Task: estimate the DFT-r2SCAN result for Ni₂GeSi (space group No. 11).
Answer: unscreened free-electron (Drude) plasma energy 5.30 eV, smallest principal value of unscreened ħω_p 4.74 eV, lowest volume plasmon energy E_p 19.98 eV, solar energy absorption of an opaque layer 45 %, visible light transmittance of a 10 nm film 21 % and width of the hyperbolic frequency range 0.00 eV

Q: What does DFT-r2SCAN give for YSc₂In (space group No. 71)?
A: The unscreened free-electron (Drude) plasma energy is 2.95 eV, the smallest principal value of unscreened ħω_p is 2.35 eV, the lowest volume plasmon energy E_p is 12.60 eV, the solar energy absorption of an opaque layer is 46 %, the visible light transmittance of a 10 nm film is 29 % and the width of the hyperbolic frequency range is 0.00 eV.

Q: What does DFT-r2SCAN give for BaRh₄As₁₂ (space group No. 204)?
A: The unscreened free-electron (Drude) plasma energy is 2.26 eV, the lowest volume plasmon energy E_p is 18.42 eV, the solar energy absorption of an opaque layer is 55 %, the visible light transmittance of a 10 nm film is 22 % and the mean imaginary part of the interband dielectric function from 800 to 2500 nm is 14.

Q: What does DFT-r2SCAN give for Hf₂RhPd (space group No. 12)?
A: The unscreened free-electron (Drude) plasma energy is 3.90 eV, the smallest principal value of unscreened ħω_p is 3.49 eV, the lowest volume plasmon energy E_p is 12.94 eV, the solar energy absorption of an opaque layer is 43 %, the visible light transmittance of a 10 nm film is 25 % and the width of the hyperbolic frequency range is 0.00 eV.

Task: estimate the DFT-r2SCAN result for Sr₄SnSi₃ (space group No. 25).
Answer: unscreened free-electron (Drude) plasma energy 2.25 eV, smallest principal value of unscreened ħω_p 1.08 eV, lowest volume plasmon energy E_p 11.86 eV, solar energy absorption of an opaque layer 63 %, visible light transmittance of a 10 nm film 30 % and width of the hyperbolic frequency range 0.00 eV

Task: estimate the DFT-r2SCAN result for Pd₅CuAu₆ (space group No. 65).
Answer: unscreened free-electron (Drude) plasma energy 5.63 eV, smallest principal value of unscreened ħω_p 5.53 eV, plasmonic figure of merit −ε′/ε″ at 633 nm 0.61, solar energy absorption of an opaque layer 34 %, visible light transmittance of a 10 nm film 30 % and width of the hyperbolic frequency range 0.00 eV

Q: What does DFT-r2SCAN give for Ti3Fe2In (space group P4/mmm)?
A: The unscreened free-electron (Drude) plasma energy is 3.83 eV, the smallest principal value of unscreened ħω_p is 3.09 eV, the lowest volume plasmon energy E_p is 14.26 eV, the solar energy absorption of an opaque layer is 45 %, the visible light transmittance of a 10 nm film is 22 % and the width of the hyperbolic frequency range is 0.00 eV.

Task: estimate the DFT-r2SCAN result for Cr₅Ir (space group No. 123).
Answer: unscreened free-electron (Drude) plasma energy 2.65 eV, smallest principal value of unscreened ħω_p 2.18 eV, lowest volume plasmon energy E_p 20.51 eV, solar energy absorption of an opaque layer 44 %, visible light transmittance of a 10 nm film 13 % and width of the hyperbolic frequency range 0.00 eV

Task: estimate the DFT-r2SCAN result for AcRh₂Sn (space group No. 166).
Answer: unscreened free-electron (Drude) plasma energy 3.99 eV, smallest principal value of unscreened ħω_p 2.85 eV, lowest volume plasmon energy E_p 11.49 eV, solar energy absorption of an opaque layer 43 %, visible light transmittance of a 10 nm film 25 % and width of the hyperbolic frequency range 0.00 eV

Task: estimate the DFT-r2SCAN result for TaSi (space group No. 198).
Answer: unscreened free-electron (Drude) plasma energy 4.41 eV, lowest volume plasmon energy E_p 20.53 eV, solar energy absorption of an opaque layer 47 %, visible light transmittance of a 10 nm film 23 % and mean imaginary part of the interband dielectric function from 800 to 2500 nm 30

Q: What does DFT-r2SCAN give for LaIn2 (space group Fd-3m)?
A: The unscreened free-electron (Drude) plasma energy is 3.10 eV, the lowest volume plasmon energy E_p is 11.61 eV, the plasmonic figure of merit −ε′/ε″ at 633 nm is 0.09, the solar energy absorption of an opaque layer is 39 %, the visible light transmittance of a 10 nm film is 21 % and the mean imaginary part of the interband dielectric function from 800 to 2500 nm is 47.

Q: What does DFT-r2SCAN give for SrIrInGa (space group No. 160)?
A: The unscreened free-electron (Drude) plasma energy is 3.92 eV, the smallest principal value of unscreened ħω_p is 2.08 eV, the lowest volume plasmon energy E_p is 12.45 eV, the plasmonic figure of merit −ε′/ε″ at 633 nm is 0.52, the solar energy absorption of an opaque layer is 41 % and the visible light transmittance of a 10 nm film is 36 %.

Q: What does DFT-r2SCAN give for Ca₂InSn (space group No. 11)?
A: The unscreened free-electron (Drude) plasma energy is 2.62 eV, the smallest principal value of unscreened ħω_p is 1.32 eV, the lowest volume plasmon energy E_p is 11.37 eV, the solar energy absorption of an opaque layer is 53 %, the visible light transmittance of a 10 nm film is 26 % and the width of the hyperbolic frequency range is 0.38 eV.

Q: What does DFT-r2SCAN give for ScZr₄N₄ (space group No. 87)?
A: The unscreened free-electron (Drude) plasma energy is 4.15 eV, the smallest principal value of unscreened ħω_p is 3.74 eV, the lowest volume plasmon energy E_p is 14.97 eV, the plasmonic figure of merit −ε′/ε″ at 633 nm is 0.49, the solar energy absorption of an opaque layer is 37 % and the visible light transmittance of a 10 nm film is 28 %.

Task: estimate the DFT-r2SCAN result for β-Mn-type Mo₃Co₂N.
Answer: unscreened free-electron (Drude) plasma energy 1.71 eV, solar energy absorption of an opaque layer 36 %, visible light transmittance of a 10 nm film 12 % and mean imaginary part of the interband dielectric function from 800 to 2500 nm 63

Task: estimate the DFT-r2SCAN result for Mg₁₄ZnBi (space group No. 187).
Answer: unscreened free-electron (Drude) plasma energy 4.86 eV, smallest principal value of unscreened ħω_p 4.61 eV, lowest volume plasmon energy E_p 11.27 eV, plasmonic figure of merit −ε′/ε″ at 633 nm 1.9, solar energy absorption of an opaque layer 15 % and visible light transmittance of a 10 nm film 18 %

Task: estimate the DFT-r2SCAN result for SrPdSn₂Ge (space group No. 107).
Answer: unscreened free-electron (Drude) plasma energy 4.24 eV, smallest principal value of unscreened ħω_p 3.69 eV, lowest volume plasmon energy E_p 12.66 eV, solar energy absorption of an opaque layer 40 %, visible light transmittance of a 10 nm film 19 % and width of the hyperbolic frequency range 0.00 eV

Task: estimate the DFT-r2SCAN result for Mg2MnNi2 (space group Immm).
Answer: unscreened free-electron (Drude) plasma energy 5.05 eV, smallest principal value of unscreened ħω_p 4.77 eV, lowest volume plasmon energy E_p 12.23 eV, plasmonic figure of merit −ε′/ε″ at 633 nm 0.42, solar energy absorption of an opaque layer 37 % and visible light transmittance of a 10 nm film 28 %

Task: estimate the DFT-r2SCAN result for Sr₃La₃Au₄ (space group No. 38).
Answer: unscreened free-electron (Drude) plasma energy 1.96 eV, smallest principal value of unscreened ħω_p 1.67 eV, lowest volume plasmon energy E_p 3.59 eV, spectral width of the transmission window above the plasmon 0.00 eV, plasmonic figure of merit −ε′/ε″ at 633 nm 0.72 and solar energy absorption of an opaque layer 37 %

Task: estimate the DFT-r2SCAN result for Ag₂Zn (space group No. 139).
Answer: unscreened free-electron (Drude) plasma energy 9.03 eV, smallest principal value of unscreened ħω_p 8.17 eV, plasmonic figure of merit −ε′/ε″ at 633 nm 7.4, solar energy absorption of an opaque layer 12 %, visible light transmittance of a 10 nm film 52 % and width of the hyperbolic frequency range 0.00 eV

Task: estimate the DFT-r2SCAN result for Ca₂Ru₂Ga₂C (space group No. 12).
Answer: unscreened free-electron (Drude) plasma energy 3.21 eV, smallest principal value of unscreened ħω_p 2.37 eV, lowest volume plasmon energy E_p 14.40 eV, solar energy absorption of an opaque layer 48 %, visible light transmittance of a 10 nm film 30 % and width of the hyperbolic frequency range 0.00 eV

Task: estimate the DFT-r2SCAN result for Pt₃AgB (space group No. 166).
Answer: unscreened free-electron (Drude) plasma energy 5.23 eV, smallest principal value of unscreened ħω_p 5.17 eV, lowest volume plasmon energy E_p 21.91 eV, plasmonic figure of merit −ε′/ε″ at 633 nm 0.48, solar energy absorption of an opaque layer 37 % and visible light transmittance of a 10 nm film 31 %

Task: estimate the DFT-r2SCAN result for ZrPdAuZn (space group No. 216).
Answer: unscreened free-electron (Drude) plasma energy 5.33 eV, lowest volume plasmon energy E_p 12.24 eV, solar energy absorption of an opaque layer 40 %, visible light transmittance of a 10 nm film 41 % and mean imaginary part of the interband dielectric function from 800 to 2500 nm 35

Q: What does DFT-r2SCAN give for BaPt₄Ge₁₂ (space group No. 204)?
A: The unscreened free-electron (Drude) plasma energy is 3.43 eV, the lowest volume plasmon energy E_p is 16.24 eV, the plasmonic figure of merit −ε′/ε″ at 633 nm is 0.03, the solar energy absorption of an opaque layer is 38 %, the visible light transmittance of a 10 nm film is 31 % and the mean imaginary part of the interband dielectric function from 800 to 2500 nm is 56.